Simulation summary

Na2ReBr6 [Fm-3m] | r2SCAN+rVV10 | unit cell volume (36 atoms): 1052 Å³
Cd2Zn2S3Se [P3m1] | PET-OMAD-S (machine-learned potential) | unit cell volume: 181.3 Å³ | number of formula units Z: 1
BaAu2SiTe4 [I222] | r2SCAN meta-GGA | unit cell volume (Z = 2): 538.8 Å³
Cu2I4BrCl [Pm] | PET-OMAD-S+D3(BJ) (machine-learned potential) | unit cell volume: 218.7 Å³ | number of formula units Z: 1
rock-salt TiC | GGA-PBEsol | unit cell volume: 79.21 Å³ | number of atoms in the cell: 8
BaMnS6 [R-3] | r2SCAN meta-GGA | unit cell volume (hexagonal axes, 24 atoms): 530.6 Å³
Na4Li4HfZrO8 [P-1] | r2SCAN meta-GGA | unit cell volume: 214.1 Å³ | number of formula units Z: 1 | volume per atom: 11.89 Å³
antifluorite Mg2Ge | PET-MAD-S 1.6 (machine-learned potential) | unit cell volume (Z = 4): 258.1 Å³
KB5O6(OH)4 [Aea2] | r2SCAN+rVV10 | unit cell volume: 1062 Å³ | number of atoms in the cell: 80
Ba3SrBi2 [Immm] | MACE-MPA-0 (machine-learned potential) | unit cell volume: 530.6 Å³ | number of formula units Z: 2 | volume per atom: 44.21 Å³
B2 MgAg [Pm-3m] | GGA-PBEsol | unit cell volume (Z = 1): 35.35 Å³
Mn2TiO6 [C2/m] | r2SCAN+U+rVV10 | unit cell volume: 193.3 Å³ | number of formula units Z: 2
RuAl2 [Fddd] | r2SCAN meta-GGA | unit cell volume: 329.8 Å³ | number of formula units Z: 8 | volume per atom: 13.74 Å³
GeO2 [I41/amd] | GGA-PBEsol | unit cell volume: 126.2 Å³ | number of formula units Z: 4 | volume per atom: 10.51 Å³
Co2SiGe2 [P-3m1] | DFT-LDA | unit cell volume: 62.40 Å³ | number of atoms in the cell: 5
YFe4Ge2 [P42/mnm] | PET-OMat-S (machine-learned potential) | unit cell volume: 193.3 Å³ | number of formula units Z: 2
ScIn2N3 [Immm] | r2SCAN meta-GGA | unit cell volume: 147.7 Å³ | number of atoms in the cell: 12
Na3LuF6 [R3] | r2SCAN meta-GGA | unit cell volume (hexagonal axes, 30 atoms): 423.9 Å³
CuP4I [P21] | r2SCAN meta-GGA | unit cell volume (72 atoms): 1691 Å³
AuSn4 [Ccce] | DFT-LDA | unit cell volume (20 atoms): 484.9 Å³
Pt4GeTe5 [R-3m] | HSE06 hybrid DFT | unit cell volume (hexagonal axes): 651.2 Å³ | number of formula units Z: 3
rock-salt RbI [Fm-3m] | rVV10 | unit cell volume: 390.1 Å³ | number of formula units Z: 4
CuNiO2 [C2/m] | PET-OMat-S (machine-learned potential) | unit cell volume: 88.02 Å³ | number of atoms in the cell: 8 | volume per atom: 11.00 Å³
Pt2Au2S3 [I41/amd] | r2SCAN+rVV10 | unit cell volume: 583.2 Å³ | number of formula units Z: 4